Computed values

Calculations on MgO [P42/mnm, #136] with HSE06 yield a lowest ω_opt(Γ) (< 0 if imaginary) of 112.3 cm⁻¹.
Calculations on Ba2C4O4N4 [P-1, #2] with r²SCAN yield a total (electronic + ionic) dielectric constant of 8.4.
With r²SCAN, we obtain for CuInTe2 [I-42d] an optical dielectric constant calculated with r2SCAN of 11.79. In the lab, it shows an electronic permittivity of 9.3.
With r²SCAN, we obtain for TiZnCu2S4 [I-42m, #121] an electron effective mass in the ab plane of 1.0 m_e and an electron effective mass along c of 3.0 m_e.
With r²SCAN, we obtain for InCoTi2 [P4/mmm, #123] a magnetic moment of 0.00 μB per atom.
With r2SCAN+rVV10 with HSE06 band edges, we obtain for Sn_{Se} in α-SnSe (at the allowed chemical potentials that minimize its formation energy) a formation energy (charge +1, Fermi level at VBM) of 1.36 eV, a formation energy (charge 0, Fermi level at VBM) of 1.57 eV, a formation energy (charge -1, Fermi level at VBM) of 2.10 eV and a formation energy (charge -2, Fermi level at VBM) of 2.81 eV.
With r²SCAN, we obtain for ZnTi3O [Cmcm, #63] a r2SCAN resistivity of a square wire of width 8 nm at 300 K, including any spin-orbit correction of 27.4 μΩ·cm, an electron Drude lifetime τD at T = 300 K from r2SCAN, with spin–orbit correction if any of 9.6 fs, a Ziman resistivity ρe-ph at T = 77 K of 4.87 μΩ·cm, an unscreened free-carrier plasma energy (r2SCAN meta-GGA, any SOC correction included) of 3.37 eV, a temperature coefficient of the phonon-limited resistivity at 300 K (r2SCAN, with any spin-orbit correction) of 0.395 % per K and a ratio of worst-direction to best-direction resistivity in r2SCAN, after any SOC correction of 4.82.
Calculations on ScNiIrGa [I-4m2] with r²SCAN yield a product of resistivity and electron mean free path along the least favourable axis of 44.3 ×10⁻¹⁶ Ω m².
Calculations on Pt substituting for Ir in CaIrO3 [P6322] (1 in 6) with PBEsol yield a substitutional energy of 0.73 eV.
With PET-OMat-S (machine-learned potential), we obtain for Cd2CuIr4Mn [P4/mmm, #123] a ΔEf of 0.22 eV/atom.
Calculations on the cubic MgAg(100)/sillenite bismuth silicon oxide (100) interface with r2SCAN+rVV10 yield a shortest distance across the interface of 1.91 Å.
With r²SCAN, we obtain for ThPbBa2O6 [P21/c, #14] an effective mass of electrons at an angle of 13° to the normal of the ab plane of 0.50 m_e, an electron effective mass at 13° from the a axis of 0.58 m_e and a conduction-band effective mass along b of 0.63 m_e.
With r2SCAN+rVV10, we obtain for Cs2NpO4 [I4/mmm] a largest atom-resolved magnetic moment of 0.93 μB, a magnetization of 0.00 T and an energy gain of the FM state over the most stable alternative spin configuration of -13 meV per magnetic atom.
With r²SCAN, we obtain for Ag2Ba2SeSF2 [P4mm, #99] a powder d_eff of 1.30 pm/V, a maximum SHG coefficient d for parallel pump and harmonic polarizations of 1.54 pm/V and a Miller's delta of 0.022 pm/V.
Calculations on Al2CuAsSe2 [I-4m2, #119] (at T = 300 K) with r²SCAN yield a κ-weighted median phonon group velocity for transport along the most conductive direction of 2.1 km s⁻¹ and a median phonon scattering time for heat-carrying modes in the direction of best heat conduction of 28 ps.
With r²SCAN, we obtain for CuCaN [P42/mmc, #131] (at T = 300 K) a κL of 12 W m⁻¹ K⁻¹, a κ_lat without phonon-isotope scattering of 12 W m⁻¹ K⁻¹, a lattice thermal conductivity at a grain size of 100 nm of 9.2 W m⁻¹ K⁻¹, a phonon thermal diffusivity of 5.0 mm²/s, a CV/V of 2.32 MJ/(m³ K) and a heat-capacity-weighted anharmonic phonon linewidth as a percentage of frequency of 1.3.
With r2SCAN+U, we obtain for Ni5O8 [R-3m, #166] a Ni-projected ⟨ωph⟩ of 319 cm⁻¹ and an O-projected ⟨ωph⟩ of 507 cm⁻¹.
Calculations on neutral Vac_{O} in MoIn6O12 [R-3, #148] (at (0.02, 0.18, 0.88), Wyckoff 18f, μ_O at the O-rich limit) with r²SCAN yield a formation energy E_f of 3.30 eV.
With r²SCAN, we obtain for Hg2Ag2Te3O12 [P21/c, #14] a valence-band separation Ev1 − Ev2 of 0.00 eV.
Calculations on NiGdO2 [C2/m, #12] with PBEsol+U yield a high-frequency dielectric constant of 4.99, an ionic part of the relative permittivity of 6.67, an index of refraction of 2.23, a n_max − n_min of 0.192, a reflectivity below the band gap of 0.146 and an electronic dipole polarizability of 8.63 Å³ per formula unit.
Calculations on the orthorhombic Cu2SnTe3(101)/tetragonal hafnium oxide (101) interface with r2SCAN+rVV10 (remark: this method failed a lab check: work of separation) yield a separation work of 0.657 J m⁻².
With r2SCAN+rVV10, we obtain for PdHg2Br8 [C2/m, #12] a number of 5d electrons per mercury atom in filled states of 10, a normalized first moment of the occupied Hg 5d projected density of states about the VBM of -5.84 eV, a number of 4d electrons per palladium atom in filled states of 8.6, a normalized first moment of the occupied Pd 4d projected density of states about the VBM of -3.61 eV, a number of 4p electrons per bromine atom in filled states of 5.3 and a normalized first moment of the occupied Br 4p projected density of states about the VBM of -1.84 eV.
With AM05, we obtain for TlCuSe2 [I-42d] a ΔEf of -0.21 eV/atom. In the lab, TlCuSe2 (I-42d) shows a formation enthalpy of -97.91 kJ/mol (298 K, EMF).
Calculations on the tetragonal Pd4Se(110)/fcc gold(111) interface, lattice match 2 with r2SCAN+rVV10 yield a separation work of 2.67 J m⁻², a shortest distance across the interface of 2.62 Å and a ΔΦ (Pd4Se relative to Au) of -0.545 eV.
Calculations on Li4CuNBr2 [Immm] with HISS+SOC yield a conduction-band effective mass of 0.46 m_e.
Calculations on WMo [Cmmm] with r²SCAN yield a ΔEf of 0.00 eV/atom.
With r2SCAN+rVV10, we obtain for Pm-3m FeCo(110) on P63/mmc V2AlC(0001) a separation work of 5.26 J m⁻², a shortest distance across the interface of 2.41 Å and a ΔΦ (FeCo relative to V2AlC) of 0.0939 eV.
With HSE06, we obtain for a chemically disordered alloy of Cu0.5Ag0.5GaSe2 [I-42d, #122] a theoretical band gap in the presence of spin-orbit coupling of 1.28 eV and a theoretical bandgap bowing coefficient b of 0.28 eV.
Calculations on In2AgAsSe2 [I-4m2, #119] with r2SCAN+rVV10 yield a second-order elastic constant C11 of 86.0 GPa, a second-order elastic constant C12 of 31.3 GPa, a second-order elastic constant C13 of 47.8 GPa, a second-order elastic constant C33 of 70.8 GPa, a second-order elastic constant C44 of 18.8 GPa and a second-order elastic constant C66 of 10.0 GPa.
Calculations on Y4GeTe3 [R-3m] with r²SCAN yield a ΔEf of -1.48 eV/atom.
With HSE06, we obtain for Ag2ScY3(101) [P4/mmm, #123] (10.2 Å thick film) (remark: doubtful: it includes the strain energy of another functional's geometry) an E_surf of 1.12 J m⁻².
With r²SCAN, we obtain for YbLiSb [Pnma, #62] an average Bader volume of Li of 3.7 Å3, an average Bader volume of Yb of 19.1 Å3 and an average Bader volume of Sb of 48.2 Å3.